When Co4SnZr3 in Im-3m is calculated with DFT-r2SCAN, the total magnetic moment per formula unit is 4.07 μB.
When Bi2PtTi4 in I4/mcm is calculated with DFT-r2SCAN, the total magnetic moment per formula unit is 4.00 μB.
When CIn2O5 in Cm is calculated with DFT-r2SCAN, the total magnetic moment per formula unit is 0.00 μB.
When CoPd5Si2 in Pmn21 is calculated with DFT-r2SCAN, the total magnetic moment per formula unit is 0.00 μB.
When CoCrF6Rb in C2/m is calculated with DFT-r2SCAN (remark: other calculations of this phase find no net moment), the total magnetic moment per formula unit is 3.00 μB.
When La3IrPt in R3 is calculated with DFT-r2SCAN, the total magnetic moment per formula unit is 0.23 μB.
We ran r2SCAN+rVV10 on Ba3CuGe5 in P31m and found that its total magnetic moment per formula unit is 0.00 μB.
We ran DFT-PBEsol on Co7Pb in I4/mmm (remark: another spin order may be lower) and found that its total magnetic moment per formula unit is 9.64 μB.
We ran DFT-HSE06 on Mg2O7Zn5 in I4/mmm and found that its total magnetic moment per formula unit is 0.00 μB.
When N5Sc4Ta in R-3m is calculated with DFT-r2SCAN, the total magnetic moment per formula unit is 0.00 μB.
When CsF12KOs2 in R-3m is calculated with AM05 (remark: another spin order may be lower), the total magnetic moment per formula unit is 6.00 μB.
We ran r2SCAN+rVV10 on Al2BiSb in I-42d and found that its total magnetic moment per formula unit is 0.00 μB.